Calculated properties

- KBa3TaO6 (space group R-3c): DFT (r2SCAN) hull distance 0.0 meV per atom, cohesive energy (E_coh) 5.84 eV/atom, ρ 6.32 g/cm^3, energy of formation including the spin-orbit interaction -2.938 eV/atom
- Cs₆O₂Te (space group #157): r2SCAN+rVV10 hull distance 53 meV per atom, cohesive energy (E_coh) 2.63 eV/atom, ρ 4.30 g/cm^3, energy of formation including the spin-orbit interaction -1.196 eV/atom
- C₅H₃BrN₂S (space group #14): r2SCAN+rVV10 hull distance 327 meV per atom, cohesive energy (E_coh) 4.88 eV/atom, ρ 2.23 g/cm^3
- Sb(CH₃)(N₃)₂ (space group #2): r2SCAN+rVV10 hull distance 461 meV per atom, cohesive energy (E_coh) 3.91 eV/atom, ρ 2.67 g/cm^3, energy of formation including the spin-orbit interaction 0.298 eV/atom